GGA-PBEsol run on barium hydride iodide (BaHI) in P4/nmm finished: min. optical phonon freq. at Γ (imag. as negative) = 63.00 cm-1, linear CTE α_avg (300 K) = 23.05 ppm/°C, in-plane (⊥ c) coefficient of linear thermal expansion at 300 K = 15.37 ppm/°C, c-axis coefficient of thermal expansion (CTE) at 300 K = 38.40 ppm/°C, mode-averaged Grüneisen parameter at T = 300 K = 1.661, Cp at 300 K = 60.90 J/(mol K)
self-consistent phonons (a learned potential corrected by PBEsol, on DFT's structure as the potential relaxed it when warm) run on NaN3 in P63/mmc, temperature: 300 finished: phonon entropy Sph (300 K, SCPH, PBEsol-corrected machine-learning force field) = 92.4 J/(mol K); vs measured: NaN3 (R-3m): standard entropy 96.86 J/(mol K) (298 K)
PET-OMAD-S (machine-learned potential) run on wurtzite zinc(II) selenide (ZnSe) finished: entropy at 298.15 K = 72.78 J/(mol K); vs measured: ZnSe (α, F-43m): standard entropy 68.1 J/(mol K) (298.15 K, Knudsen effusion)
PBEsol+DMFT at 600 K with a fixed double counting run on pyrite cobalt disulfide (CoS2), double counting: fixed, kelvin: 600 finished: DMFT magnetic-ion character of the band-edge states (lesser of the two edge values, 0 if there is no gap or a broad band defines it) = 0.0 %, electronic heat capacity coefficient by DMFT = 17.4 mJ/(mol K²); vs measured: CoS2 (Pa-3): Sommerfeld coefficient 21.6 mJ/(mol K²) (single crystal)
PBEsol, quasi-harmonic to first order, at constant pressure, with the electrons' part, if any run on Zn3NbZr4 in Im-3m finished: isobaric heat capacity Cp at 300 K (PBEsol) = 199.2 J/(mol K)
GGA-PBEsol run on antifluorite magnesium plumbide (Mg2Pb) finished: linear CTE α_avg (300 K) = 19.29 ppm/°C, mode-averaged Grüneisen parameter at T = 300 K = 1.500, Cp at 300 K = 73.50 J/(mol K), entropy at 298.15 K = 114.18 J/(mol K); vs measured: linear thermal expansion coefficient 21.5 10⁻⁶/K (298 K), heat capacity 72.43 J/(mol K) (300 K), standard entropy 119.2 J/(mol K) (cubic, 298 K)
PET-OMAD-S (machine-learned potential) run on rock-salt rubidium hydride (RbH) (remark: doubtful) finished: linear CTE α_avg (300 K) = 32.02 ppm/°C, mode-averaged Grüneisen parameter at T = 300 K = 1.076, Cp at 300 K = 39.96 J/(mol K), entropy at 298.15 K = 65.00 J/(mol K)
GGA-PBEsol run on CdPt in P4/mmm finished: min. optical phonon freq. at Γ (imag. as negative) = 128.2 cm-1, linear CTE α_avg (300 K) = 12.28 ppm/°C, in-plane (⊥ c) coefficient of linear thermal expansion at 300 K = 12.57 ppm/°C, c-axis coefficient of thermal expansion (CTE) at 300 K = 11.71 ppm/°C, mode-averaged Grüneisen parameter at T = 300 K = 2.576, Cp at 300 K = 50.24 J/(mol K)